Computed values

Task: estimate the DFT-r2SCAN result for cubic MgFe$_5$ (F$\bar{4}$3m, #216).
Answer: Mg-site V$_{zz}$ 0.00 ×10²¹ V/m²

Q: What does DFT-r2SCAN give for tetragonal Ca$_2$CuZn (P4/mmm, #123)?
A: The Ca-site V$_{zz}$ is 0.00 ×10²¹ V/m², the Cu-site V$_{zz}$ is -0.92 ×10²¹ V/m², the (V$_{xx}$ − V$_{yy}$)/V$_{zz}$ at the Cu site is 0.00, the magnitude of e²qQ/h at the Cu site is 4.91 MHz, the max. NQR freq. (Cu) is 2.45 MHz and the Zn-site V$_{zz}$ is 0.28 ×10²¹ V/m².

Task: estimate the DFT-r2SCAN result for tetragonal LaCoC$_2$ (P4$_1$, #76).
Answer: La-site V$_{zz}$ 6.32 ×10²¹ V/m², (V$_{xx}$ − V$_{yy}$)/V$_{zz}$ at the La site 0.13, magnitude of e²qQ/h at the La site 31.5 MHz, max. NQR freq. (La) 6.73 MHz, Co-site V$_{zz}$ -4.78 ×10²¹ V/m² and (V$_{xx}$ − V$_{yy}$)/V$_{zz}$ at the Co site 0.51

Task: estimate the r²SCAN+rVV10 result for Na2CeCl6 (R-3).
Answer: Cl-site V$_{zz}$ 3.08 ×10²¹ V/m², (V$_{xx}$ − V$_{yy}$)/V$_{zz}$ at the Cl site 0.16, magnitude of e²qQ/h at the Cl site 6.09 MHz and max. NQR freq. (Cl) 3.06 MHz

Task: estimate the r²SCAN+rVV10 result for tetragonal FrLiAt$_2$ (P4/nmm, #129).
Answer: Fr-site V$_{zz}$ 3.40 ×10²¹ V/m², (V$_{xx}$ − V$_{yy}$)/V$_{zz}$ at the Fr site 0.00, Li-site V$_{zz}$ -0.02 ×10²¹ V/m², (V$_{xx}$ − V$_{yy}$)/V$_{zz}$ at the Li site 0.00, magnitude of e²qQ/h at the Li site 0.019 MHz and max. NQR freq. (Li) 0.009 MHz

Task: estimate the DFT-r2SCAN result for orthorhombic NiRuIr (Ama2, #40).
Answer: Ni-site V$_{zz}$ 1.67 ×10²¹ V/m², (V$_{xx}$ − V$_{yy}$)/V$_{zz}$ at the Ni site 0.00, magnitude of e²qQ/h at the Ni site 6.53 MHz, max. NQR freq. (Ni) 3.27 MHz, Ru-site V$_{zz}$ -1.96 ×10²¹ V/m² and (V$_{xx}$ − V$_{yy}$)/V$_{zz}$ at the Ru site 0.53

Q: What does r²SCAN+rVV10 give for monoclinic K$_4$Sr$_2$SiP$_4$ (Cc, #9)?
A: The Si-site V$_{zz}$ is -0.84 ×10²¹ V/m² and the (V$_{xx}$ − V$_{yy}$)/V$_{zz}$ at the Si site is 0.53.

Task: estimate the DFT-r2SCAN result for Nb2AuN (Cmcm).
Answer: N-site V$_{zz}$ 0.35 ×10²¹ V/m², (V$_{xx}$ − V$_{yy}$)/V$_{zz}$ at the N site 0.57, magnitude of e²qQ/h at the N site 0.172 MHz and max. NQR freq. (N) 0.154 MHz